DFT results

compound & symmetry & theory & E$_{form}$ [eV atom⁻¹] \\
\hline
Sn$_{2}$Ga$_{2}$S$_{5}$ & Pna2$_{1}$ & OFR2 & -0.63 \\
In$_{3}$Au$_{3}$Ca & Pmmn & r2SCAN & -0.51 \\
CuSrSbS$_{3}$ & P2$_{1}$/m & r2SCAN & -0.97 \\
Sn$_{3}$Ni$_{4}$Sb$_{9}$ & Cm & r2SCAN & -0.13 \\
ZnBiO$_{2}$Cl & P2$_{1}$/m & r2SCAN+rVV10 & -1.49 \\
MgCaRb$_{2}$Sb$_{2}$ & P$\bar{4}$m2 & revTPSS & -0.72 \\
Ag2CdHfS2Te2 & Fmm2 & PBEsol & -0.46 \\
Al$_{3}$B$_{3}$N$_{4}$As$_{2}$ & P3m1 & rev-vdW-DF2 & -0.55 \\
CoBiYO6 & P-1 & r2SCAN+U+rVV10 & -1.72 \\
C14H10MnN6O4 & Cc & r2SCAN+rVV10 & -0.24 \\
Ag$_{3}$Au$_{2}$Ca$_{2}$ & C2/m & PET-MAD-S 1.6 (machine-learned potential) & -0.45 \\
CoNiO$_{2}$ & R$\bar{3}$m & HSE06 & -1.47 \\